r2SCAN+rVV10 gives intermetallic Ba12AgAu5 (C2/m, monoclinic) a convex hull distance ΔE_hull of 28 meV atom⁻¹, a cohesive energy of the solid of 3.16 eV atom⁻¹, a density of 5.22 g/cm^3 and a formation enthalpy with spin-orbit coupling of -0.434 eV atom⁻¹.

r2SCAN+rVV10 with HSE06 band edges predicts that Se_Sn in CdI2-type SnSe2 (growth conditions most conducive to defect formation) (remark: further charges may be stable) has a defect formation energy at mid-gap of 0.51 eV.

HSE06 with spin–orbit coupling gives mobile holes (h⁺) in InTa(PO4)2 (C2/m, monoclinic) an absolute Seebeck coefficient S(T = 900 K) at doping level N = 1e+18 cm⁻³ of 805 μV/K, an absolute Seebeck coefficient S(T = 900 K) at doping level N = 1e+19 cm⁻³ of 607 μV/K, an absolute Seebeck coefficient S(T = 900 K) at doping level N = 1e+20 cm⁻³ of 408 μV/K and an absolute Seebeck coefficient S(T = 900 K) at doping level N = 1e+21 cm⁻³ of 206 μV/K.

r2SCAN with spin–orbit coupling gives TlAg(CO3)2 (R-3, rhombohedral) a SOC-induced valence-band spin splitting of 0.00 meV, a k-linear spin-splitting coefficient of the valence band of 0.00 eV Å, a spin-splitting energy ΔE (CB) of 0.00 meV and a spin-splitting coefficient α for conduction electrons of 0.00 eV Å.

r2SCAN+U gives FeS2O6 (P-1, triclinic) a Fe 3d orbital occupancy per atom of 6.1, a VBM-referenced center of mass of the occupied Fe 3d partial DOS of -3.23 eV, a S 3p orbital occupancy per atom of 1.6, a VBM-referenced center of mass of the occupied S 3p partial DOS of -6.98 eV, an O 2p orbital occupancy per atom of 4.8 and a VBM-referenced center of mass of the occupied O 2p partial DOS of -4.67 eV.

r2SCAN meta-GGA predicts that P2Te5 (Fdd2, orthorhombic) (remark: doubtful: it relaxed to a cell whose proportions differ from the given one's by over 8%) has a conduction-band effective mass of 0.46 m₀.

r2SCAN meta-GGA gives La2InGa (Fm-3m) a NN La–Ga separation of 3.35 Å and a NN La–In separation of 3.35 Å.

r2SCAN+rVV10 with HSE06 band edges gives N_Se in Ag2Ga2TeSe3 (C2, monoclinic) (Wyckoff site 2b, x = 0, y = 0.26, z = 0.5, growth conditions minimizing the defect formation energy) a defect formation energy at mid-gap of 2.31 eV.

r2SCAN+rVV10 gives C18H14CuN8O8S2 (P-1, triclinic) a mean Bader effective charge QB of Cu of 1.21 e, a mean Bader effective charge QB of C of 0.78 e, a mean Bader effective charge QB of O of -1.24 e, a mean Bader effective charge QB of N of -1.31 e, a mean Bader effective charge QB of H of 0.31 e and a mean Bader effective charge QB of S of 0.38 e.

r2SCAN+rVV10 gives the zinc indium sulfide Zn2In2S5 (P6_3mc, hexagonal) an exfoliation energy per unit area of 53.1 meV/Å², an exfoliation energy E_exf of 76 meV atom⁻¹, an E_exf (lower-energy stacking) of 55.5 meV/Å², a N(EF) of the monolayer of 0.14 per eV per atom and a monolayer band overlap of 0.27 eV.

r2SCAN+rVV10 predicts that Y4BiSbSe2 (P2/m) has a product of resistivity and electron mean free path along the least favourable axis of 22.1 ×10⁻¹⁶ Ω m².

r2SCAN with HSE06 band edges predicts that H_i in calcium titanate-type MgAl2O4 (remark: further charges may be stable) has an ε(+/−) − Ev of 5.31 eV and an Ec − ε(+/−) of 1.80 eV.

r2SCAN+rVV10 predicts that the thallium tin telluride Tl2SnTe5 (I4/mcm, tetragonal) has a thallium 6s density of states at the Fermi energy per eV per thallium atom of 0.006, a thallium 6p density of states at the Fermi energy per eV per thallium atom of 0.005, a tin 5s density of states at the Fermi energy per eV per tin atom of 0.012, a tin 5p density of states at the Fermi energy per eV per tin atom of 0.001, a tellurium 5s density of states at the Fermi energy per eV per tellurium atom of 0.001 and a tellurium 5p density of states at the Fermi energy per eV per tellurium atom of 0.026.

r2SCAN meta-GGA predicts that a self-localized hole in magnesium cadmium zinc oxide Mg6CdZnO8 (P4/mmm, tetragonal) (remark: no self-trapped carrier was found) has a self-trapping energy EST of 0.00 eV.

r2SCAN with spin–orbit coupling gives n-type conduction in anti-Ruddlesden-Popper Ca4Sb2O an absolute Seebeck coefficient S(T = 900 K) at doping level N = 1e+18 cm⁻³ of -501 μV/K, an absolute Seebeck coefficient S(T = 900 K) at doping level N = 1e+19 cm⁻³ of -309 μV/K and an absolute Seebeck coefficient S(T = 900 K) at doping level N = 1e+20 cm⁻³ of -142 μV/K.

r2SCAN meta-GGA gives the copper lead phosphide Cu4PbP10 (R3m, rhombohedral) a conduction-band effective mass of 0.25 m₀.

HSE06 with spin–orbit coupling predicts that mobile holes (h⁺) in K2NaBP2 (C2/m, monoclinic) has an absolute Seebeck coefficient S(T = 300 K) at doping level N = 1e+18 cm⁻³ of 602 μV/K, an absolute Seebeck coefficient S(T = 300 K) at doping level N = 1e+19 cm⁻³ of 405 μV/K, an absolute Seebeck coefficient S(T = 300 K) at doping level N = 1e+20 cm⁻³ of 217 μV/K and an absolute Seebeck coefficient S(T = 300 K) at doping level N = 1e+21 cm⁻³ of 58 μV/K.

r2SCAN+rVV10 predicts that a Nb (110)/YF3 (001) stack (remark: this method failed a lab check: a work of adhesion's change between two substrates) has a reversible work per unit area to separate the interface into two free surfaces of 1.05 J/m^2, a Wad (capped at 2γ_metal) of 1.05 J/m^2 and a Young's contact angle of 125 degrees.

r2SCAN, with faces that a learned potential relaxed and DFT didn't predicts that the titanium carbide Ti8C7 (P4_332, cubic) has a formation energy of a 5 nm nanoparticle from MLIP-relaxed slabs (no DFT relaxation) of -0.761 eV atom⁻¹.

r2SCAN meta-GGA gives the rubidium actinium platinum oxide RbAcPtO3 (C2/m, monoclinic) a convex hull distance ΔE_hull of 26 meV atom⁻¹, a cohesive energy of the solid of 5.19 eV atom⁻¹, a density of 8.55 g/cm^3 and a formation enthalpy with spin-orbit coupling of -2.104 eV atom⁻¹.

r2SCAN+U shifted to the HSE06 gap predicts that FrRa2Co2F9 (R3m) has a lowest photon energy with direct absorption coefficient α_dir ≥ 1 μm⁻¹ of 6.04 eV, a calculated absorption onset energy minus bandgap of 0.89 eV, a lowest photon energy with direct absorption coefficient α_dir ≥ 10 μm⁻¹ of 7.09 eV, an absorption coefficient at 589 nm from direct transitions of 0.00 per μm and a theoretical maximum power conversion efficiency of a 0.5 μm thick solar cell from direct absorption of 0.0 %.

r2SCAN meta-GGA gives the thorium platinum silicide ThPt3Si (I4mm, tetragonal) an absorptive part of the interband relative permittivity at 0.5 eV of 28, an absorptive part of the interband relative permittivity at 0.75 eV of 38, an absorptive part of the interband relative permittivity at 1 eV of 47, an absorptive part of the interband relative permittivity at 1.25 eV of 36, an absorptive part of the interband relative permittivity at 1.5 eV of 29 and an absorptive part of the interband relative permittivity at 2 eV of 10.

r2SCAN+rVV10 predicts that the silver cadmium gallium telluride AgCd2GaTe4 (I-42m, tetragonal) has an average Bader volume per Ag atom of 25.7 Å^3, an average Bader volume per Cd atom of 24.3 Å^3, an average Bader volume per Ga atom of 18.1 Å^3 and an average Bader volume per Te atom of 41.6 Å^3.

r2SCAN meta-GGA gives intermetallic ZrNi5Pt6 (Cmmm, orthorhombic) a magnetization of 0.36 T and a P(EF) of -61 %.

r2SCAN meta-GGA predicts that HfTiCu2Ge4 (P4mm) has a bulk modulus B of 129 GPa.

r2SCAN meta-GGA gives intermetallic Sc2Pt3Cu2 (C2/m, monoclinic) a perceptual lightness L* of 78, a CIE 1976 a* coordinate of 3, a CIELAB b* of 9 and a C* value in CIELAB color space of 10.

r2SCAN meta-GGA gives the silver magnesium indium fluoride AgMgInF6 (P4_2nm, tetragonal) (remark: without LO-TO splitting) a maximum zone-center phonon frequency (no LO-TO splitting) of 544 cm^-1.

r2SCAN+U gives MnTiO4 (P2/c) a max. atomic-sphere spin moment ms of 2.59 μB.

PBEsol+DMFT predicts that intermetallic Hf4NiAl (I422, tetragonal) has a maximum long-time d-shell magnetic moment in the paramagnetic phase of 0.059 μB, a highest instantaneous on-site magnetic moment of the d electrons of 1.032 μB and an effective mass enhancement of 1.038.

DFT (PBEsol) predicts that scheelite-type CaMoO4 (I4_1/a, tetragonal) has a conduction-band effective mass of 2.67 m₀.

r2SCAN+rVV10 gives C26H26S2 (P-1) a conduction-band effective mass of 4.80 m₀.

MACE-MPA-0 (machine-learned potential) predicts that neutral Vac_Sn in intermetallic Sr3Ir4Sn4 (I-42m, tetragonal) (33-atom simulation cell, with respect to the elemental phases) has a ΔEf of 2.35 eV.